Task: estimate the PET-OMAD-S (machine-learned potential) result for ordered Mg0.75Cd0.25O (space group Pmmm).
Answer: softest optical mode frequency at q = 0 (negative if unstable) 107.5 1/cm, mean linear expansion coefficient α at 300 K 11.57 10⁻⁶/K, mode-averaged Grüneisen parameter at T = 300 K 1.655, isobaric heat capacity Cp at T = 300 K 41.06 J/(mol K) and entropy at 298.15 K 37.96 J/(mol K)

Task: estimate the DFT (r2SCAN) result for Heusler ZrPd2In.
Answer: softest optical mode frequency at q = 0 (negative if unstable) 80.28 1/cm, mean linear expansion coefficient α at 300 K 13.10 10⁻⁶/K, mode-averaged Grüneisen parameter at T = 300 K 2.611, isobaric heat capacity Cp at T = 300 K 101.68 J/(mol K) and entropy at 298.15 K 173.20 J/(mol K)

Task: estimate the DFT (r2SCAN) result for K2Te5 (space group C2/m).
Answer: softest optical mode frequency at q = 0 (negative if unstable) 45.82 1/cm, mean linear expansion coefficient α at 300 K 31.57 10⁻⁶/K, mode-averaged Grüneisen parameter at T = 300 K 1.460, isobaric heat capacity Cp at T = 300 K 179.06 J/(mol K) and entropy at 298.15 K 356.65 J/(mol K)

Q: What does PET-OMAD-S (machine-learned potential) give for KLiSe (space group P4/nmm)?
A: The softest optical mode frequency at q = 0 (negative if unstable) is 89.96 1/cm, the mean linear expansion coefficient α at 300 K is 29.80 10⁻⁶/K, the α⊥c(300 K) is 25.03 10⁻⁶/K, the αc at 300 K is 39.35 10⁻⁶/K, the mode-averaged Grüneisen parameter at T = 300 K is 1.351 and the isobaric heat capacity Cp at T = 300 K is 72.03 J/(mol K).

Task: estimate the DFT (PBEsol) result for MgCrO4 (space group Cmcm).
Answer: softest optical mode frequency at q = 0 (negative if unstable) 129.1 1/cm, mean linear expansion coefficient α at 300 K 10.48 10⁻⁶/K, mode-averaged Grüneisen parameter at T = 300 K 0.803, isobaric heat capacity Cp at T = 300 K 107.52 J/(mol K) and entropy at 298.15 K 104.88 J/(mol K)

Q: What does DFT (PBEsol) give for ordered CdS0.5Te0.5 (space group P3m1)?
A: The softest optical mode frequency at q = 0 (negative if unstable) is 30.22 1/cm, the mean linear expansion coefficient α at 300 K is 4.397 10⁻⁶/K, the α⊥c(300 K) is 6.626 10⁻⁶/K, the αc at 300 K is -0.060 10⁻⁶/K, the mode-averaged Grüneisen parameter at T = 300 K is 0.472 and the isobaric heat capacity Cp at T = 300 K is 47.82 J/(mol K).

Task: estimate the PET-OMAD-S (machine-learned potential) result for HfNbC2 (space group P4/mmm).
Answer: softest optical mode frequency at q = 0 (negative if unstable) 178.2 1/cm, mean linear expansion coefficient α at 300 K 6.464 10⁻⁶/K, α⊥c(300 K) 6.782 10⁻⁶/K, αc at 300 K 5.828 10⁻⁶/K, mode-averaged Grüneisen parameter at T = 300 K 1.828 and isobaric heat capacity Cp at T = 300 K 75.84 J/(mol K)

Task: estimate the PET-OMAD-S (machine-learned potential) result for Sc2RuIr (space group P4/mmm).
Answer: softest optical mode frequency at q = 0 (negative if unstable) 127.0 1/cm, mean linear expansion coefficient α at 300 K 8.964 10⁻⁶/K, α⊥c(300 K) 8.973 10⁻⁶/K, αc at 300 K 8.948 10⁻⁶/K, mode-averaged Grüneisen parameter at T = 300 K 1.698 and isobaric heat capacity Cp at T = 300 K 94.16 J/(mol K)